Experimental results

Experiment gives Er (hcp, P63/mmc, 2 atoms per cell) a unit cell volume of 61.29 Å³.
Experiments find that Cr23C6 (cubic, Fm-3m, Z = 4) has a unit cell volume of 1204 Å³.